Calculated properties

gamma-TaNO
functional: WC
volume of the conventional unit cell: 322.2 Å³
number of formula units Z: 8